DFT results

Fe13Si3 [Pm-3m] was studied in r²SCAN, where its electric field gradient (EFG) Vzz at silicon nuclei equals -0.36 ×10²¹ V/m² and its (Vxx − Vyy)/Vzz at the Si site equals 0.00.

Within r²SCAN, Li2MgN2H2 [Pbcn] is found to have an electric field gradient (EFG) Vzz at magnesium nuclei of -1.33 ×10²¹ V/m², a (Vxx − Vyy)/Vzz at the Mg site of 0.53, a magnitude of CQ(Mg) of 6.41 MHz, a maximum magnesium nuclear quadrupole resonance (NQR) frequency of 1.83 MHz, an electric field gradient (EFG) Vzz at nitrogen nuclei of 5.90 ×10²¹ V/m² and a (Vxx − Vyy)/Vzz at the N site of 0.13.